{"compound": "Nb4GeB4", "space_group": "Immm, orthorhombic", "method": "DFT-r2SCAN", "cell volume (18 atoms) [Å³]": 212.6}
{"compound": "Pb15IrTe24", "space_group": "P1, triclinic", "method": "r2SCAN+rVV10", "conventional cell volume [Å³]": 1334, "number of formula units Z": 1, "volume per atom [Å³]": 33.34}
{"compound": "CuGaSiTe4", "space_group": "I-4, tetragonal", "method": "r2SCAN+rVV10", "unit-cell volume (14 atoms) [Å³]": 396.9}
{"compound": "A15 Ta3Au", "space_group": "Pm-3n", "method": "PET-MAD-S 1.6 (machine-learned potential)", "conventional cell volume [Å³]": 141.5, "number of formula units Z": 2}